Compound  Symmetry  System  measured  Method  Remark  Result
Sc3Cu2Ga3  Cmcm  -  -  r²SCAN  -  reflectivity for light of wavelength 450 nm 42 %; reflectivity for light of wavelength 550 nm 48 %; reflectivity for light of wavelength 633 nm 53 %; reflectivity for light of wavelength 650 nm 54 %
Sr2MnB2O6  R-3m  -  -  HSE06  -  calculated E_gap 4.32 eV
WAgAsO6  P-31c  -  -  r2SCAN+SOC  -  valence-band spin splitting 0.00 meV; spin-splitting parameter α of the valence band 0.00 eV Å; magnitude of the conduction-band spin splitting 0.00 meV; conduction-band spin-splitting coefficient α 0.00 eV Å
beta-YF3-type ytterbium trifluoride  -  -  density = 8.168 g/cm³ (orthorhombic YF3 type, X-ray density, X-ray diffraction), formation enthalpy = -376 kcal/mol, or -4.08 eV/atom (298 K)  r²SCAN  -  energy above the ground-state hull 0.0 meV atom⁻¹; cohesive energy Ec 5.29 eV/atom; mass per unit volume 8.08 g/cm³; formation energy with SOC -4.153 eV/atom
Si(111) [Fd-3m] covered by Ag3PS4(010) [Pmn21]  -  -  -  r2SCAN+rVV10 with HSE06 band edges  -  valence band offset Ev(film) − Ev(substrate) -0.38 eV; conduction band offset Ec(film) − Ec(substrate) 0.80 eV
LuAg3Br6  R3  -  -  r²SCAN  -  static dielectric constant 10.2
RuTiTe  F-43m  -  -  r²SCAN  -  V/N 18.9 Å³ per atom
Pb5GeO8  P-1  -2% biaxial strain in the (001) plane  -  vdW-DF-cx  doubtful  electron effective mass m* 1.22 mₑ
AlSr6Sb2  P-62m  -  -  r2SCAN+rVV10  -  nearest-neighbour Sr–Sb distance 3.31 Å; nearest-neighbour Sr–Al distance 3.38 Å
Al2AgIr2FeTi2  P-4m2  -  -  r²SCAN  -  orbital-resolved DOS at EF for Ti 3d (eV⁻¹ per Ti atom) 0.54; orbital-resolved DOS at EF for Fe 3d (eV⁻¹ per Fe atom) 0.69; orbital-resolved DOS at EF for Ir 5d (eV⁻¹ per Ir atom) 0.35; orbital-resolved DOS at EF for Ag 4d (eV⁻¹ per Ag atom) 0.12; orbital-resolved DOS at EF for Al 3p (eV⁻¹ per Al atom) 0.29
Pd2MgSc  Fm-3m  -  -  r²SCAN  -  nearest-neighbour Mg–Pd distance 2.80 Å; nearest-neighbour Sc–Pd distance 2.80 Å
Zr4C3N  P4/mmm  -  -  PBEsol  -  frequency of the lowest Γ-point optical mode (negative values denote imaginary frequencies) 150.4 cm^-1; phonon-limited basal-plane resistivity at 300 K 17.84 uOhm cm; phonon resistivity ρph parallel to c at T = 300 K 20.84 uOhm cm; total EPC strength λ 0.388; electron mean free path at 300 K 9.940 nm